Experimental results

In the laboratory, Ti0.75Mo0.25 (β) shows a Sommerfeld coefficient of 7 mJ/(mol K²).
According to lab measurements, Mo has a Sommerfeld coefficient of 1.8 mJ/(mol K²).